{"formula": "Rh4Zn2GaSn", "sg": "P4/mmm", "xc": "DFT (r2SCAN)", "energy above the convex hull [meV per atom]": 0.0, "E_coh [eV per atom]": 4.46, "N(E_F) [per eV per atom]": 0.16, "unrenormalised electronic heat capacity coefficient [mJ/(mol K²)]": 3.04, "density [g cm⁻³]": 10.74, "formation enthalpy with spin-orbit coupling [eV per atom]": -0.604}
{"formula": "ordered Zr₁.₅Ti₁.₅Au", "sg": "Pmm2", "xc": "DFT (r2SCAN)", "energy above the convex hull [meV per atom]": 46, "E_coh [eV per atom]": 5.08, "N(E_F) [per eV per atom]": 0.89, "unrenormalised electronic heat capacity coefficient [mJ/(mol K²)]": 8.40, "density [g cm⁻³]": 8.95, "formation enthalpy with spin-orbit coupling [eV per atom]": -0.368}
{"formula": "barium gold germanide BaAu₆Ge", "sg": "R3̄m", "xc": "DFT (r2SCAN)", "energy above the convex hull [meV per atom]": 55, "E_coh [eV per atom]": 3.63, "N(E_F) [per eV per atom]": 0.35, "unrenormalised electronic heat capacity coefficient [mJ/(mol K²)]": 6.56, "density [g cm⁻³]": 12.69, "formation enthalpy with spin-orbit coupling [eV per atom]": -0.316}
{"formula": "La₃YCo intermetallic", "sg": "C2/m", "xc": "DFT (r2SCAN)", "energy above the convex hull [meV per atom]": 46, "E_coh [eV per atom]": 4.13, "N(E_F) [per eV per atom]": 1.01, "unrenormalised electronic heat capacity coefficient [mJ/(mol K²)]": 11.85, "density [g cm⁻³]": 5.89}